Simulation summary

r2SCANh predicts that tetragonal zircon BiVO4 (space group I41/amd) has a unit cell volume (24 atoms) of 340.8 Å³.
DFT (LDA) gives La2Li3AlSn4 (space group P-4m2) a unit cell volume of 218.7 Å³ and a number of formula units Z of 1.
WC gives AgF6V (space group R-3) a unit cell volume (hexagonal axes) of 350.4 Å³ and a number of atoms in the cell of 24.
DFT (r2SCAN) predicts that DyTaO4 (space group P2/c) has a unit cell volume (12 atoms) of 146.4 Å³.
DFT (PBEsol) gives As3SbSeTe5 (space group Cm) a unit cell volume of 548.3 Å³ and a number of atoms in the cell of 20.
DFT (r2SCAN) gives SrAcAlO4 (space group C2/m) a unit cell volume of 373.5 Å³, a number of atoms in the cell of 28 and a volume per atom of 13.34 Å³.
DFT (PBE) gives wurtzite ClCu (space group P6_3mc) a unit cell volume (Z = 2) of 80.25 Å³.
MACE-MPA-0 (machine-learned potential) gives Ni2V (space group C2/m) a unit cell volume (Z = 2) of 69.40 Å³ and a volume per atom of 11.57 Å³.
DFT (r2SCAN) gives Cu3F12K4Na (space group Im-3m) a unit cell volume of 532.4 Å³, a number of atoms in the cell of 40 and a volume per atom of 13.31 Å³.
DFT (r2SCAN) predicts that Mg6NSb2 (space group Fm-3m) has a unit cell volume (36 atoms) of 697.0 Å³.
r2SCAN+rVV10 gives BrOTh (space group P4/nmm) a unit cell volume (Z = 2) of 127.1 Å³ and a volume per atom of 21.18 Å³.
DFT (PBE) predicts that B2NP (space group P3m1) has a unit cell volume (Z = 1) of 35.40 Å³ and a volume per atom of 8.851 Å³.
DFT (PBE) gives In6LaMn3 (space group P2_1/m) a unit cell volume of 449.6 Å³ and a number of formula units Z of 2.
r2SCAN+rVV10 predicts that vacancy-ordered double perovskite Br6Cs2Te (space group Fm-3m) has a unit cell volume of 1283 Å³, a number of formula units Z of 4 and a volume per atom of 35.64 Å³.
hybrid DFT (HSE06) gives BaO8Sc4Sr (space group F-43m) a unit cell volume of 819.1 Å³ and a number of atoms in the cell of 56.
DFT (PBEsol) gives Al2MgTe4 (space group C2) a unit cell volume of 445.4 Å³ and a number of formula units Z of 2.
SevenNet-l3i5 (machine-learned potential) gives CuAu-ordered InGaP2 (space group P-4m2) a unit cell volume of 94.15 Å³, a number of formula units Z of 1 and a volume per atom of 23.54 Å³.
DFT (PBEsol) predicts that BaO6SnTi2 (space group Amm2) has a unit cell volume of 253.5 Å³, a number of atoms in the cell of 20 and a volume per atom of 12.67 Å³.
DFT (r2SCAN) gives NaLi2Sb (space group Fm-3m) a unit cell volume (Z = 4) of 314.3 Å³.
DFT (r2SCAN) gives TiV4Ru5 (space group P4/mmm) a unit cell volume of 136.3 Å³ and a number of atoms in the cell of 10.
PET-MAD-S 1.6 (machine-learned potential) gives FH4Na5 (space group R-3m) a unit cell volume (hexagonal axes) of 396.7 Å³ and a number of formula units Z of 3.
PET-OMat-S (machine-learned potential) predicts that FeLa3Sb (space group P4mm) has a unit cell volume (Z = 1) of 145.2 Å³ and a volume per atom of 29.04 Å³.
DFT (r2SCAN) predicts that BiFMgO3 (space group Amm2) has a unit cell volume of 150.4 Å³, a number of atoms in the cell of 12 and a volume per atom of 12.53 Å³.
DFT (r2SCAN) gives Si7C (space group Pmm2) a unit cell volume (8 atoms) of 138.3 Å³.